C8H14N4S in P-1
functional: HSE
calculated E_gap: 4.5 eV

triclinic CuSe6F2 in P-1
functional: r²SCAN+rVV10
calculated direct gap E_g^dir: 0.67 eV

ScAlO3 perovskite, (010) slab
functional: r²SCAN
surface formation energy: 1.8 J/m^2

tetragonal Ta4Nb3Fe in P4/mmm
functional: r²SCAN
interband part of Im ε(ω) at a photon energy of 3 eV: 16
interband part of Im ε(ω) at a photon energy of 5 eV: 17

tetragonal Ca2HfPt7P3 in I-4m2
functional: r²SCAN
average Bader volume of Ca: 12.4 Å^3
average Bader volume of Hf: 11.5 Å^3
average Bader volume of Pt: 20.1 Å^3
average Bader volume of P: 15.5 Å^3

Li2PtSb in F-43m
functional: PET-OMAD-S (machine-learned potential)
G_H: 27.53 GPa
E_VRH: 74.50 GPa
single-crystal elastic constant C11: 93.81 GPa
single-crystal elastic constant C12: 79.82 GPa
single-crystal elastic constant C44: 62.17 GPa
Poisson's ratio (Hill): 0.353

orthorhombic Cd2Sn2SSe3 in Pmm2
functional: GGA-PBEsol
lowest ω_opt(Γ) (< 0 if imaginary): -56.00 cm-1

rhombohedral CsBiZn2Br8 in R-3
functional: r²SCAN+rVV10
effective mass of electrons: 0.78 m₀

monoclinic Ag2CdSnSTe3 in Cm, ε_[010] = -1%, uniaxial
functional: GGA-PBEsol
strain-induced change in total energy: 0.400 meV per atom
axial stress under uniaxial loading (tensile positive): -0.422 GPa

monoclinic W3GaAl3Ge2 in C2
functional: r²SCAN
Ge quadrupolar coupling constant C_Q (absolute value): 31.5 MHz
highest nuclear quadrupole resonance frequency of germanium: 5.24 MHz

monoclinic GeAs2O4 in P21/c, As self-interstitial, defect formation energy minimized over growth conditions
functional: r²SCAN with HSE06 band edges
remark: further charges may be stable
E_form at the VBM (q = +3): -0.73 eV
E_form at the VBM (q = +1): 1.01 eV
E_form at the VBM (q = 0): 2.46 eV
E_form at the VBM (q = -1): 4.00 eV
E_form at the VBM (q = -2): 7.13 eV

trigonal La3P2 in P-3m1
functional: r²SCAN+rVV10
calculated E_gap: 0.0 eV

trigonal SrSnF6 in P312, sheared by +1.8% between the [11-20] and [1-100] axes
functional: r²SCAN+D3(BJ)-ATM
strain-induced change in total energy: 0.095 meV per atom
shearing stress (τ): 0.101 GPa

monoclinic Li3MgGeP3 in P21/m, nonmagnetic calculation
functional: r²SCAN
formation energy per atom: -0.6 eV/atom

cubic Yb(111) on cubic C(111)
functional: r²SCAN+rVV10 with HSE06 band edges
remark: this method failed a lab check: a barrier's change between two metals on one substrate
n-SBH: 4.10 eV
p-SBH: 1.20 eV

tetragonal SrYRu2Ge2 in P4mm, in the SrCaRu2Ge2 lattice
functional: HSE
calculated E_gap: 0.0 eV

Li2GeMoN4 in I-4
functional: HSE
lowest ω_opt(Γ) (< 0 if imaginary): 249.0 cm-1

triclinic Ba15Cu8CoO24 in P1
functional: r²SCAN+U
magnetic moment per atom: 0.0 Bohr magnetons per atom

monoclinic GeH3SBr3 in Pc
functional: r²SCAN+rVV10
Ge 4s orbital occupancy per atom: 1.9
occupied Ge 4s band center relative to the valence band maximum: -6.97 eV
Ge 4p orbital occupancy per atom: 1.8
H 1s orbital occupancy per atom: 0.6
occupied H 1s band center relative to the valence band maximum: -7.96 eV
S 3p orbital occupancy per atom: 4.0

Cmm2 V2MoO8(010) on P4mm BaTiO3(110)
functional: r²SCAN+rVV10
closest atomic contact across the interface: 1.79 angstrom

monoclinic La3Ni4Sn2 in C2/m
functional: r²SCAN
Sn 5s orbital occupancy per atom: 1.3
centroid of the occupied Sn 5s PDOS (E_F = 0): -7.97 eV
Sn 5p orbital occupancy per atom: 3.0
centroid of the occupied Sn 5p PDOS (E_F = 0): -2.75 eV

amorphous Si-Y-B-O-N (cation ratio Si:Y:B = 68:20:12, N/(N+O) = 0.6)
functional: r²SCAN+rVV10
remark: a learned potential made the glass
harmonic heat capacity at 500 K: 0.805 J g⁻¹ K⁻¹
harmonic heat capacity at 600 K: 0.858 J g⁻¹ K⁻¹

tetragonal Ba3Y2O6 in I4/mmm, hole carriers
functional: r²SCAN + SOC
(S²σ/τ)_max at T = 300 K: 8.2 ×10¹⁰ W/(m K² s)
(S²σ/τ)_max at T = 600 K: 27 ×10¹⁰ W/(m K² s)
(S²σ/τ)_max at T = 900 K: 40 ×10¹⁰ W/(m K² s)

CaCu2SiS4 in I-42m
functional: r²SCAN
bulk modulus K: 67 GPa

tetragonal MgPdPtGe2 in I-4m2
functional: MACE-MPA-0 (machine-learned potential)
remark: without LO-TO splitting
maximum zone-center phonon frequency (no LO-TO splitting): 262 cm-1

hexagonal HfTi2 in P6/mmm
functional: r²SCAN
size of the spin moment per titanium atom with spin-orbit interaction included: 0.70 μB

TiSHCl in R3m, +1.6% biaxial strain in the (0001) plane
functional: LDA
effective mass of electrons: 1.36 m₀

monoclinic PbV2O6 in C2/m
functional: r²SCAN+rVV10
O 2p orbital occupancy per atom: 4.8
occupied O 2p band center relative to the valence band maximum: -2.70 eV

tetragonal La2Ag3AuSn4 in P-4m2
functional: r²SCAN
optical reflectivity R at 450 nm: 54 %
optical reflectivity R at 550 nm: 54 %
optical reflectivity R at 633 nm: 54 %
optical reflectivity R at 650 nm: 54 %

rhombohedral Ga3Al2PSb4 in R3m
functional: LDA
remark: doubtful: it includes the strain energy of another functional's geometry
formation energy per atom: -0.1 eV/atom

orthorhombic Ca3Br5Cl in Cmmm
functional: r²SCAN+rVV10 shifted to the HSE06 gap
photon energy hν at the 1 per micron onset of direct absorption: 6.37 eV
calculated absorption onset relative to the band gap: 0.55 eV
photon energy hν at the 10 per micron onset of direct absorption: 6.72 eV
linear absorption coefficient (direct transitions, 589 nm): 0.00 per μm
ideal solar cell efficiency η (thickness L = 0.5 μm, direct absorption): 0.0 %

orthorhombic HfP2 in Pnma
functional: r²SCAN + SOC
remark: The undoped crystal's own electrons and holes change the coefficient by 10 μV/K or more up to 10²¹ per cm³ at 300 K, up to 10²¹ at 600 K and up to 10²¹ at 900 K, and the second set's often at heavier doping and lower temperature too. Those values, of which some even have their sign reversed, hang on the overlap, and on giving electrons and holes the same relaxation time. r2SCAN can close a real gap. HSE06 gives these bands no gap
thermopower S (undoped, a direction, 300 K): -20 μV K⁻¹
thermopower S (undoped, a direction, 600 K): -38 μV K⁻¹
thermopower S (undoped, a direction, 900 K): -51 μV K⁻¹
thermopower S (undoped, b direction, 300 K): 29 μV K⁻¹
thermopower S (undoped, b direction, 600 K): 40 μV K⁻¹
thermopower S (undoped, b direction, 900 K): 37 μV K⁻¹